Task: estimate the MACE-MPA-0 (machine-learned potential) result for rhombohedral GaAlO3 (gallium aluminum oxide) in R3m.
Answer: elastic stiffness coefficient c44 112.0 GPa, Poisson's ratio (Hill) 0.293, speed of sound (longitudinal, polycrystalline) 8.235 km/s, aggregate shear-wave velocity VS 4.459 km/s and θD^el 692.0 K

Task: estimate the DFT (r2SCAN) result for tetragonal Pt5ZnAs (platinum zinc arsenide) in P4/mmm.
Answer: shortest Pt–As bond length 2.53 Å and shortest Pt–Zn bond length 2.77 Å

Task: estimate the DFT (r2SCAN) result for orthorhombic NiAl2Si2 (nickel aluminum silicide) in Immm.
Answer: imaginary part of the interband dielectric function at 3 eV 22 and imaginary part of the interband dielectric function at 5 eV 10

Q: What does hybrid DFT (HSE06) give for a pair made of an Y dopant on a Hf site and an Y dopant on a Zr site in HfZrO4 (hafnium zirconium oxide) in Pc (modeled as an ordered alloy) (remark: the host may rearrange around Y_Hf–Y_Zr(+2); the host may rearrange around Y_Hf–Y_Zr(+1))?
A: The (2+/1+) charge transition level above the VBM is 0.43 eV and the (2+/1+) charge transition level below the CBM is 5.15 eV.

Task: estimate the r2SCAN+rVV10 shifted to the HSE06 gap result for triclinic C5H9NO6P2S in P-1.
Answer: absorption threshold for vertical transitions at α = 1 μm⁻¹ 4.89 eV, calculated blueshift of the absorption onset from the bandgap 0.06 eV, absorption threshold for vertical transitions at α = 10 μm⁻¹ 4.89 eV, direct optical absorption coefficient α at λ = 589 nm 0.00 per μm and ideal solar cell efficiency for a 0.5 μm thick absorber with direct absorption only 0.0 %

Q: What does DFT (r2SCAN) give for orthorhombic La-Cu-Zn compound LaCu7Zn5 in Imm2?
A: The Vzz(La) is 6.68 ×10²¹ V/m², the lanthanum electric field gradient (EFG) asymmetry parameter is 0.19, the modulus of the lanthanum nuclear quadrupole coupling e²Qq/h is 33.3 MHz and the highest pure quadrupole resonance frequency of lanthanum is 7.10 MHz.

Task: estimate the hybrid DFT (HSE06) result for cubic BaSrScRuO6 in F-43m (remark: not the ground state).
Answer: calculated band gap Eg 1.9 eV

Q: What does r2SCAN+U give for tetragonal CoGaRhO4 (cobalt gallium rhodium oxide) in P4122 (temperature: 600 K)?
A: The a-axis κph within one 100 nm crystallite is 7.3 W/m-K, the phonon thermal conductivity in the b direction inside one 100 nm grain is 7.3 W/m-K and the phonon thermal conductivity in the c direction inside one 100 nm grain is 7.6 W/m-K.